{"compound": "ZrNb", "space_group": "Imma", "method": "PBEsol+DMFT", "γ [mJ/(mol K²)]": 9.260, "experimental value": "Nb0.5Zr0.5 (alloy, bcc, Im-3m): Sommerfeld coefficient = 8.3 mJ/(mol K²)"}